DFT results

We ran r²SCAN+rVV10 on rhombohedral CaBi2S4 (R-3m) and found that its DOS effective mass m_d* of the conduction band is 0.75 m₀, its effective conduction band density of states (300 K) is 1.6e+19 cm⁻³, its energy of the next conduction band above the lowest one is 0.25 eV, its hole effective mass m_p* is 1.2 m₀, its density of states effective mass of holes is 1.1 m₀ and its effective valence band density of states (300 K) is 2.8e+19 cm⁻³.
When wadeite-type K2TiSi3O9 is calculated with G0W0@r²SCAN, the calculated electronic energy gap E_g in the G0W0 approximation is 6.47 eV.
We ran DFT (r2SCAN) on LiNbRuSn (F-43m) and found that its Sn 5p electron count per atom (filled states) is 3.0 and its band center ε_5p − E_VBM of occupied Sn states is -3.16 eV.
We ran hybrid DFT (HSE06) on Ba3AlN3 (C2/m) and found that its mean atomic volume is 19.3 Å3/atom.
We ran r²SCAN + SOC on n-type carriers in scheelite-type scandium vanadate (I4_1/a) and found that its S (300 K, doping 1e+18 cm⁻³) is -756 μV K⁻¹, its S (300 K, doping 1e+19 cm⁻³) is -558 μV K⁻¹, its S (300 K, doping 1e+20 cm⁻³) is -363 μV K⁻¹ and its S (300 K, doping 1e+21 cm⁻³) is -187 μV K⁻¹.
We ran r²SCANh on Ba7CuNb16O48 (P1) and found that its mean atomic volume is 13.9 Å3/atom.
We ran DFT (r2SCAN) on triclinic Yb2NCl3 (P-1) and found that its mean atoms-in-molecules (AIM) basin volume for Yb is 15.4 Å³, its mean atoms-in-molecules (AIM) basin volume for N is 15.2 Å³ and its mean atoms-in-molecules (AIM) basin volume for Cl is 30.0 Å³.
When tetragonal TaNi12Sn3 (P4/mmm) is calculated with DFT (r2SCAN), the Ta 5d electron count per atom (filled states) is 4.1, the occupied Ta 5d band center relative to the Fermi level is -3.81 eV, the Ni 3d electron count per atom (filled states) is 8.9, the occupied Ni 3d band center relative to the Fermi level is -2.11 eV, the Sn 5s electron count per atom (filled states) is 1.5 and the occupied Sn 5s band center relative to the Fermi level is -8.79 eV.
We ran hybrid DFT (HSE06) on the Ti–Si complex (Ti_Hf–Si_Hf) in hafnon (hafnium orthosilicate) (remark: the host may rearrange around Si_Hf–Ti_Hf(+2)) and found that its double donor level (+2/+1) above E_v is 0.45 eV and its double donor level (+2/+1) below E_c is 6.79 eV.
We ran r²SCAN with the coupling to phonons on Zr2Nb6MoPb (P4/mmm) and found that its r2SCAN Sommerfeld coefficient is 47.29 mJ/(mol K²).
We ran r²SCAN with HSE06 band edges on N-site O (O_N) in monoclinic cesium tetraazidopalladate(II) (Cs2Pd(N3)4) (P2_1/c) (4e site (0.23, 0.52, 0.08)) and found that its zero-phonon energy for electron capture at a centre of charge +1 is 1.53 eV and its classical barrier for nonradiative electron capture in the +1 charge state is 0.13 eV.
When tetragonal CrPdPt2 (P4/mmm) is calculated with DFT (r2SCAN), the intensity reflection coefficient at 450 nm is 59 %, the intensity reflection coefficient at 550 nm is 63 %, the intensity reflection coefficient at 633 nm is 65 % and the intensity reflection coefficient at 650 nm is 66 %.